Calculated properties

[DFT-r2SCAN] tetragonal La2Cu4AuSn3 [P-4m2, tetragonal]: density = 8.62 g/cm³
[DFT-r2SCAN] rhombohedral Cd3BeS2Te2 [R3m, rhombohedral]: density = 5.130 g/cm³, mean distance to the nearest neighbour = 2.483 Å, lattice constant a = 4.228 Å, lattice constant c = 41.75 Å, mean distance from the Be site to its first shell of neighbours = 2.069 Å